{"compound": "SrMn₃O₆", "space_group": "Cc", "method": "r²SCAN+U", "electron effective mass along a direction 2° from [101] [m_0]": 1.6, "electron effective mass along a direction 24° from [10−1] [m_0]": 4.4, "effective mass of electrons along the crystallographic b axis [m_0]": 13}
{"compound": "CsKSiOS₂", "space_group": "P-1", "method": "r²SCAN+rVV10", "electron effective mass along a direction 21° from [01−1] [m_0]": 0.36, "electron effective mass along a direction 13° from [10−1] [m_0]": 0.51, "electron effective mass along a direction 6° from [111] [m_0]": 0.59}
{"compound": "Ac₃AuO₆", "space_group": "P2/m", "method": "DFT (r2SCAN)", "effective mass of electrons along the crystallographic b axis [m_0]": 0.70, "electron effective mass in a direction tilted 16 degrees from the a axis [m_0]": 1.5, "electron effective mass in a direction tilted 16 degrees from the perpendicular to the ab plane [m_0]": 5.1}
{"compound": "CdAl₂B₂₈", "space_group": "P1", "method": "DFT (r2SCAN)", "electron effective mass along a direction 23° from [1−11] [m_0]": 0.57, "electron effective mass along a direction 7° from [10−1] [m_0]": 0.72, "electron effective mass at 18° from the normal to the ac plane [m_0]": 1.8}
{"compound": "epsilon-thulium(III) sulfide", "method": "DFT (r2SCAN)", "electron effective mass in the ab plane [m_0]": 0.84, "conduction-band effective mass along c [m_0]": 1.7}
{"compound": "PaPuMoO6", "space_group": "P-31c", "method": "DFT (r2SCAN)", "electron effective mass in the ab plane [m_0]": 4.5, "conduction-band effective mass along c [m_0]": 2.3}
{"compound": "Rb3Mg2CdCl9", "space_group": "P-3m1", "method": "r²SCAN+rVV10", "electron effective mass in the ab plane [m_0]": 0.38, "conduction-band effective mass along c [m_0]": 0.44}
{"compound": "InPS₄", "space_group": "I-4", "method": "DFT (r2SCAN)", "electron effective mass in the ab plane [m_0]": 0.56, "conduction-band effective mass along c [m_0]": 0.65}